Calculations on sodium copper chloride (NaCuCl₂) (Amm2) with PBEsol yield a volume of the conventional unit cell (8 atoms) of 153.3 Å³. Calculations on Cd₂HgSe₂Te (Cm) with Stillinger-Weber (force field) yield a volume of the conventional unit cell (12 atoms) of 357.1 Å³ and a volume per atom of 29.76 Å³. Calculations on Ni5InSe (P4/mmm) with r2SCAN yield a volume of the conventional unit cell (Z = 1) of 90.72 Å³ and a volume per atom of 12.96 Å³. With LDA, we obtain for potassium copper sulfide (KCuS) (Cmcm) a volume of the conventional unit cell (Z = 4) of 339.7 Å³ and a volume per atom of 28.31 Å³. Calculations on niobium indium silicide (Nb₃In₆Si) (P4̄2₁m) with r2SCAN yield a volume of the conventional unit cell of 1748 Å³ and a number of formula units Z of 8. Calculations on Li2HgSiS3Te (Cm) with rev-vdW-DF2 yield a volume of the conventional unit cell (16 atoms) of 368.2 Å³ and a volume per atom of 23.01 Å³. Calculations on NiPtAl₂ intermetallic (P4/mmm) with r2SCAN yield a volume of the conventional unit cell of 52.28 Å³ and a number of formula units Z of 1. With PBE, we obtain for BeMn2S2Se (P3m1) (remark: not the ground state) a volume of the conventional unit cell of 122.4 Å³ and a number of formula units Z of 1. Calculations on Zr2B (R3m) with PBEsol yield a volume of the conventional unit cell (hexagonal axes, 18 atoms) of 297.1 Å³. With rVV10, we obtain for tungsten nitride (W₂N₃) (P6₃/mmc) a volume of the conventional unit cell (10 atoms) of 115.5 Å³. Calculations on Cs2SeF2Cl4 (I4/mmm) with LDA yield a volume of the conventional unit cell (18 atoms) of 433.1 Å³. With r2SCANh, we obtain for Sr₅Cu₁₂HgSi₆Se₂₄ (C2) a volume of the conventional unit cell (Z = 2) of 2279 Å³. With r2SCAN, we obtain for LiBH₄S₄ (Pc) a volume of the conventional unit cell of 308.8 Å³ and a number of formula units Z of 2. Calculations on mercury zinc bromide (HgZnBr₄) (I4₁/a) with r2SCAN+rVV10 yield a volume of the conventional unit cell of 729.4 Å³, a number of formula units Z of 4 and a volume per atom of 30.39 Å³. Calculations on TiRh₇ intermetallic (Fm3̄m) with SevenNet-l3i5 (machine-learned potential) yield a volume of the conventional unit cell of 457.1 Å³ and a number of formula units Z of 4. With PBE, we obtain for lanthanum tin iodide (La₅Sn₃I) (P6₃/mcm) a volume of the conventional unit cell (Z = 2) of 592.4 Å³. With SG4, we obtain for BaCa₂Zn₂CdSn (R3m) a volume of the conventional unit cell (hexagonal axes) of 594.0 Å³ and a number of atoms in the cell of 21. With r2SCAN, we obtain for potassium zinc phosphide (KZnP) (P6₃/mmc) a volume of the conventional unit cell (Z = 2) of 144.8 Å³. With r2SCAN, we obtain for Li₃Pb₂ intermetallic (I4/mmm) a volume of the conventional unit cell (10 atoms) of 211.0 Å³ and a volume per atom of 21.10 Å³. Calculations on TiSeBr (P21/m) with r2SCAN+rVV10 yield a volume of the conventional unit cell of 141.5 Å³ and a number of formula units Z of 2. Calculations on SnPtTe4 (C2/m) with PET-OMat-S (machine-learned potential) (remark: doubtful: it relaxed to a cell whose proportions differ from the given one's by over 8%) yield a volume of the conventional unit cell of 362.9 Å³ and a number of atoms in the cell of 12. With r2SCAN+D3(BJ), we obtain for HfZrGe2 (Pmc21) a volume of the conventional unit cell of 145.6 Å³ and a number of atoms in the cell of 8. With PET-OMAD-S (machine-learned potential), we obtain for ordered Sn₀.₅Ge₀.₅ (Amm2) a volume of the conventional unit cell of 363.2 Å³ and a number of atoms in the cell of 16. Calculations on mercury chloride (Hg₃Cl₂) (Fdd2) with r2SCAN+D4 yield a volume of the conventional unit cell of 1160 Å³ and a number of formula units Z of 8.